Calculated properties

ZrRhSi (001) in Pnma, terminated by Rh over Si | r²SCAN | perpendicular relaxation of the outermost rhodium atoms away from the slab's central plane: -0.28 Å
Zr6FeAu2 in P-62m | r²SCAN | CIELAB lightness L*: 79 | a* (CIELAB colour): 2 | b* value: 0.00 | chroma C*: 2
SrMoFeP2 in I-4m2 | PBEsol | net magnetic moment μ: 0.39 Bohr magnetons per atom
TiSnS3Se in C2/m | r²SCAN | density of states within about 0.4 eV of the Fermi energy: 0.150 states/eV per atom
Fe2Pt5Zn in I4/mmm, spins antiparallel between neighbouring (110) planes | HSE12 (remark: doubtful: it includes the strain energy of another functional's geometry) | relative energy vs. the run started from ferromagnetic order: 100.5 meV per Fe atom
CsSc2Te4 in P2/m | r²SCAN | net magnetic moment μ: 0.00 Bohr magnetons per atom
LuYO4 in Cm | HSE06+BSE (remark: doubtful) | ground-state direct-exciton binding energy: 1.730 eV | lowest bright exciton energy: 4.119 eV | index of refraction n at a wavelength of 589 nm accounting for electron-hole attraction: 2.046
Na3Gd(BO3)2 in P21/c | r²SCAN shifted to the HSE06 gap | refractive index at 589 nm at 58° to the c axis: 1.65 | real part of the refractive index for E ∥ b at 589 nm: 1.67 | 589 nm refractive index along an indicatrix axis inclined at 26° to a: 1.68
Bi2Sn3S6 in C2/m | r²SCAN+rVV10 | Pugh's ductility index (B/G): 1.76 | longitudinal speed of sound: 3.40 km/s | transverse sound velocity: 1.93 km/s | average sound speed v_avg: 2.15 km/s | Debye temperature: 218 K | minimum phonon thermal conductivity: 0.47 W m⁻¹ K⁻¹
Pd8Au2Te in Immm | r²SCAN | DOS at E_F: 0.45 per eV per atom
Mg3Zn2In in P4/mmm | r²SCAN | NN Mg–Zn separation: 2.82 Å | NN Mg–In separation: 3.17 Å
ScAs3O9 in Cc | r²SCAN | powder d_eff: 1.40 pm/V | maximum SHG coefficient d for parallel pump and harmonic polarizations: 2.24 pm/V | Miller's ratio: 0.172 pm/V
V5Si3/Si(110) interface, with interfacial Mg | r²SCAN | interface energy E_int: 1.37 J/m²
TaRuAu in I4mm | r²SCAN | maximum ρλ over the transport axes: 173 ×10⁻¹⁶ Ω m²
SrNiZnGa in R3m | r²SCAN | electric field gradient V_zz at Sr: -7.87 ×10²¹ V/m² | η_Q(Sr): 0.00 | modulus of the strontium nuclear quadrupole coupling e²Qq/h: 58.0 MHz | Sr NQR frequency ν_NQR (highest line): 9.67 MHz | electric field gradient V_zz at Ni: 3.92 ×10²¹ V/m² | η_Q(Ni): 0.00
Rh7Bi in Fm-3m | r²SCAN | electric field gradient V_zz at Bi: 0.00 ×10²¹ V/m²